trigonal Hf<sub>2</sub>W<sub>7</sub> (P-3m1) | LDA (remark: doubtful: it includes the strain energy of another functional's geometry) | formation energy 0.00 eV per atom
amorphous Si4O5N2, Al on Si's site, mean over sites | HSE06 (remark: this method missed its lab check in oxides; a learned potential made the glass; HSE06 spreads holes too much in silica; only 1 of 6 sites gave a value) | vertical level above valence band (charge -1 to 0) 0.23 eV | vertical level below conduction band (charge -1 to 0) 5.47 eV